Simulation summary

1. Ni2TiS3 (P21/m): r2SCAN+rVV10 ρλ product along the least favorable axis 319 ×10⁻¹⁶ Ω m²
2. Rb2NaBP2 (C2/m, no. 12): r2SCAN+rVV10 shifted to the HSE06 gap refractive index extrapolated to infinite wavelength 2.17, electronic dielectric constant 4.73, n at 589 nm 2.42, long-wavelength birefringence 0.378, birefringence (λ = 589 nm) 0.601, direct-transition absorption onset at α = 1 × 10⁴ cm⁻¹ 2.79 eV